First-principles data

Calculations on manganese gallium chromium oxide (Mn2GaCrO6) (P1, triclinic) with r²SCAN+U yield a second-order elastic constant C45 of 0.2 GPa, a second-order elastic constant C46 of 4.6 GPa and a second-order elastic constant C56 of 5.5 GPa.
Calculations on PbS2Se2Zn3 (Cmm2, orthorhombic) with PBEsol yield a static relative permittivity of 14.3.
With r2SCAN, we obtain for the Pt-Sn compound Pt3Sn2 (Cmcm, orthorhombic) a ρλ figure of merit along the worst transport axis of 19.3 ×10⁻¹⁶ Ω m².
Calculations on cesium bismuth sulfide (Cs8Bi2S) (Immm, orthorhombic) with r²SCAN+rVV10 yield a ΔE_hull of 22 meV/atom, a cohesive energy of the solid of 2.03 eV atom⁻¹, a crystal density of 4.73 g/cc and a formation energy per atom including spin-orbit coupling of -0.713 eV atom⁻¹.
With r2SCAN, we obtain for Mg2RhPd (P4/mmm) a n(Rh 4d) per atom summed over filled states of 8.9, a mean energy of the filled rhodium 4d states measured from the Fermi level of -1.70 eV, a n(Pd 4d) per atom summed over filled states of 9.6 and a mean energy of the filled palladium 4d states measured from the Fermi level of -3.01 eV.
Calculations on gallium aluminum oxide (GaAl3O6) (P-1, triclinic) with r2SCAN yield an average linear thermal expansion coefficient at 200 K of 3.0 ppm/°C, an average linear thermal expansion coefficient at room temperature of 4.6 ppm/°C, an average linear thermal expansion coefficient at 400 K of 5.6 ppm/°C, an average linear thermal expansion coefficient at 500 K of 6.2 ppm/°C, an average linear thermal expansion coefficient at 700 K of 6.8 ppm/°C and an average linear thermal expansion coefficient at 1000 K of 7.1 ppm/°C.
Calculations on the Ti-W-Au compound TiWAu (P-3m1, trigonal) with OFR2 yield a calculated energy band gap of 0.00 eV.
Calculations on magnesium molybdenum chromium carbide (Mg2MoCr3C2) (P6_3/mmc, hexagonal) (double counting: fixed, bands: pbesol, kelvin: 600) with PBEsol+DMFT at 600 K with a fixed double counting, paramagnetic yield a gap in the paramagnetic DMFT spectral function of 0.0 eV, a m*/m_DFT from DMFT of 1.88, a Sommerfeld constant per formula unit calculated within DMFT of 48.1 mJ/(mol K²), a largest persistent on-site moment along one axis in the paramagnetic DMFT solution of 0.99 μB and a largest single-axis instantaneous local moment from dynamical mean-field theory of 2.27 μB.